Computed values

Compound & Symmetry & System & Functional & Remark & Result & lab value \\
\hline
Ge$_{0.4}$S$_{0.6}$ glass & - & - & r2SCAN with HSE06's shift & a learned potential made the glass & optical constant n at 1550 nm 2.443 & - \\
I$\bar{4}$2d ZnGeP$_2$(100)/Pna2$_1$ CdP$_2$(100) interface & - & - & r2SCAN+rVV10 & - & work per unit area to separate the interface into two free surfaces 1.11 J m-2; shortest film–substrate distance 2.29 Å; interface dipole 0.03 eV & - \\
C$_2$Mn$_6$O & P4$_2$/mnm, tetragonal & - & PBEsol & - & lowest zone-center optical phonon frequency (negative if imaginary) -69.42 cm⁻¹ & - \\
Na$_5$O$_6$Os & C2/m, monoclinic & - & HSE06 & - & largest magnitude of the magnetisation integrated over one Os-centred atomic sphere 0.42 μ_B & - \\
Ag$_3$K$_3$P$_2$ & R$\bar{3}$m, rhombohedral & - & r2SCAN+rVV10 & - & shortest Ag–P bond length 2.45 Å; shortest K–P bond length 3.19 Å; K–K nearest-neighbor distance 3.71 Å & - \\
As$_4$Cu$_3$Mg$_3$O$_{16}$ & P2$_1$/c, monoclinic & - & r2SCAN+U & - & magnetic moment 0.04 μ_B/atom & - \\
La$_2$NiS$_5$Ti & Cmc2$_1$, orthorhombic & - & r2SCAN & - & bulk-to-shear modulus ratio 2.01; P-wave velocity V$_P$ 5.24 km s⁻¹; v$_t$ 2.86 km s⁻¹; average elastic wave velocity v$_m$ 3.19 km s⁻¹; Θ$_D$ 349 K; theoretical minimum κ$_L$ 0.82 W/mK & - \\
BiCaHMg & P4/nmm, tetragonal & - & SevenNet-l3i5 (machine-learned potential) & without LO-TO splitting & highest Γ-point phonon frequency 786 cm⁻¹ & - \\
Cu2CoCl4 & I-42m & - & HSE06 & - & largest magnitude of the magnetisation integrated over one Co-centred atomic sphere 2.59 μ_B & - \\
SSeZr & P6$_3$mc, hexagonal & - & r2SCAN+rVV10 & - & ΔE$_{hull}$ 5 meV/atom; cohesive energy (E$_{coh}$) 5.60 eV per atom; crystallographic density D$_x$ 4.56 g/cm^3 & - \\
rock-salt LiBr & Fm-3m & - & PBEsol & - & one-third of the trace of the high-frequency dielectric tensor 3.573; n$_∞$ (orientational average) 1.890; birefringence Δn (n$_e$ − n$_o$) 0.000 & electronic permittivity = 3.2 (table mostly at 300 K), refractive index = 1.778 (cubic, single crystal, at 1000 nm, 298 K) \\
FeGeMoO$_6$ & P4$_2$nm, tetragonal & - & r2SCAN+U shifted to the HSE06 gap & - & calculated optical absorption onset relative to E$_g$ 0.19 eV; optical absorption edge at 10 μm⁻¹ (direct transitions only) 2.81 eV; α at 589 nm (direct transitions only) 0.00 per μm; theoretical maximum power conversion efficiency of a 0.5 μm thick solar cell from direct absorption 13.5 % & - \\
Ba$_2$HfMnO$_6$ & Fm$\bar{3}$m, cubic & - & r2SCAN+U & - & elastic stiffness C11 324 GPa; elastic stiffness C12 98.0 GPa; elastic stiffness C44 117 GPa & - \\
AgH$_4$NS$_4$W & I$\bar{4}$, tetragonal & - & DD-RSH-CAM & - & calculated band gap 3.11 eV & - \\
GaHf$_2$N & R3m, rhombohedral & under an applied pressure of 7.5 GPa & HSE06 & - & cell volume per atom 14.9 Å³/atom & - \\
AlAu$_4$La & Cmmm, orthorhombic & - & r2SCAN & - & elastic stiffness C11 150 GPa; elastic stiffness C12 82.0 GPa; elastic stiffness C13 99.2 GPa; elastic stiffness C22 183 GPa; elastic stiffness C23 89.9 GPa; elastic stiffness C33 179 GPa & - \\